Simulation summary

GeI2 in Fd-3m | DFT (r2SCAN) | bulk modulus B0 16 GPa
Ba3Ge2P4 in C2/c | r2SCAN+rVV10 | bulk modulus B0 45 GPa
Hf2N2Te in P-3m1 | DFT-PBEsol | bulk modulus B0 151 GPa
Zn3Hg2S2Te3 in Imm2 | PET-MAD-S 1.6 (machine-learned potential) | bulk modulus B0 52 GPa
CaBaS4 in P2/c | MACE-MPA-0 (machine-learned potential) | bulk modulus B0 38 GPa
BeCaB2O5 in P21/c | DFT (r2SCAN) | bulk modulus B0 70 GPa
Tl2Se in P-3m1 | optPBE-vdW | bulk modulus B0 16 GPa
Ta2CoO6 in P321 | r2SCAN+U | bulk modulus B0 223 GPa
IrRhLa2Ge4 in Amm2 | DFT (r2SCAN) | bulk modulus B0 110 GPa
In2ScLa2 in C2/m | DFT (r2SCAN) | bulk modulus B0 49 GPa
FeNi6Sb in Cmmm | DFT-PBEsol | bulk modulus B0 205 GPa
GaZn2Pd4Ti in P4/mmm | DFT (r2SCAN) | bulk modulus B0 165 GPa